First-principles data

Sc3Pt4 (R-3, No. 148) | DFT (r2SCAN) | bulk modulus 146 GPa
Ti2Pt2In (P42/mnm) | DFT (r2SCAN) | bulk modulus 172 GPa
Au2P3 (C2/m, No. 12) | DFT (r2SCAN) | bulk modulus 95 GPa
Ti3ZnGa2 (P4/mmm) | DFT (r2SCAN) | bulk modulus 122 GPa
MoCr2 (Fd-3m, No. 227) | DFT (r2SCAN) | bulk modulus 273 GPa
Os8Al4Ge3Si6 (Cc, No. 9) | DFT (r2SCAN) | bulk modulus 218 GPa
Ba4BiAs2 (I-42d, No. 122) | r2SCAN+rVV10 | bulk modulus 31 GPa
La2MgNi4Si3 (P-4m2, No. 115) | DFT (r2SCAN) | bulk modulus 115 GPa